Calculated properties

compound, space group, functional, result
ZnCo₂Zr₂, C2/m, PET-OMat-S (machine-learned potential), volume of the unit cell 158.8 Å³; number of atoms in the cell 10
AgAlSe2, R3m, DFT (r2SCAN), "volume of the unit cell (hexagonal axes, 12 atoms) 300.7 Å³; volume per atom 25.06 Å³"
SnRu₈Ti₄Ge₃, Pm3̄m, r2SCAN-L, volume of the unit cell 230.0 Å³; number of formula units Z 1; volume per atom 14.37 Å³
PdSn2, I41/acd, vdW-DF2, volume of the unit cell (Z = 16) 1223 Å³